Computed values

Within r²SCAN+D3(BJ), BaPb3O4 (space group Pm) is found to have a unit-cell volume of 154.5 Å³ and a number of formula units Z of 1. Within r²SCAN+rVV10, GdYO2Br2 (space group P4mm) is found to have a unit-cell volume (Z = 1) of 121.5 Å³ and a volume per atom of 20.25 Å³. Within r²SCAN+U, CuCdF4 (space group I4/mcm) is found to have a unit-cell volume (24 atoms) of 292.1 Å³ and a volume per atom of 12.17 Å³. Bi2WO6 (space group Pca21) was studied in HSE06, where its unit-cell volume (Z = 4) equals 507.6 Å³ and its volume per atom equals 14.10 Å³. Within revPBE+D3, CsMnBr3 (space group P63/mmc) (remark: D3 may have made this false) is found to have a unit-cell volume of 329.5 Å³ and a number of formula units Z of 2. Within r2SCAN, Rb3NpO4 (space group P2/c) is found to have a unit-cell volume (16 atoms) of 320.5 Å³. Ba3Mg2As4 (space group C2/m) was studied in r²SCAN+rVV10, where its unit-cell volume (Z = 2) equals 527.6 Å³. Mn2F5 (space group P21) was studied in r²SCAN+U+rVV10, where its unit-cell volume (Z = 2) equals 170.7 Å³. BaPdTe (space group Cmcm) was studied in r2SCAN, where its unit-cell volume equals 353.1 Å³, its number of atoms in the cell equals 12 and its volume per atom equals 29.42 Å³. Within SCAN, LaTe3 (space group Cmcm) is found to have a unit-cell volume of 526.1 Å³ and a number of atoms in the cell of 16. Np2Cl8F (space group P-1) was studied in r²SCAN+rVV10, where its unit-cell volume equals 313.1 Å³ and its number of atoms in the cell equals 11. Li6TeO6 (space group R-3) was studied in r2SCAN, where its unit-cell volume (hexagonal axes) equals 342.4 Å³ and its number of formula units Z equals 3. Within PET-OMat-S (machine-learned potential), AgScSe2 (space group R-3m) is found to have a unit-cell volume (hexagonal axes) of 323.7 Å³ and a number of atoms in the cell of 12. Within MACE-MPA-0 (machine-learned potential), ScHf3C2S2 (space group P3m1) is found to have a unit-cell volume (8 atoms) of 119.8 Å³. RuSe2 (space group P21/m) was studied in r2SCAN, where its unit-cell volume (Z = 2) equals 128.8 Å³. rutile ZnF2 was studied in PBEsol, where its unit-cell volume (6 atoms) equals 69.52 Å³. K2TlRhF6 (space group R3) was studied in PBEsol, where its unit-cell volume (hexagonal axes) equals 513.0 Å³, its number of formula units Z equals 3 and its volume per atom equals 17.10 Å³. Ti2MoP2 (space group P4/mbm) was studied in HSE06, where its unit-cell volume (10 atoms) equals 138.5 Å³. Within r²SCAN+rVV10, Li5Be2Mo8Si14N32 (space group P-3m1) is found to have a unit-cell volume (Z = 1) of 591.1 Å³. Within PBEsol, ilmenite-type MnTiO3 is found to have a unit-cell volume (hexagonal axes, 30 atoms) of 317.0 Å³ and a volume per atom of 10.57 Å³. Within r2SCAN, CaCu2SiSe4 (space group I-42m) is found to have a unit-cell volume (Z = 2) of 368.3 Å³ and a volume per atom of 23.02 Å³. Ba3PtN (space group Cmcm) was studied in PBEsol, where its unit-cell volume equals 562.8 Å³ and its number of formula units Z equals 4. YTiN2 (space group R-3m) was studied in r²SCAN-L, where its unit-cell volume (hexagonal axes) equals 140.9 Å³, its number of atoms in the cell equals 12 and its volume per atom equals 11.74 Å³. Sc6Hf3C6Sb2 (space group P-31m) was studied in r2SCAN, where its unit-cell volume equals 283.4 Å³ and its number of atoms in the cell equals 17.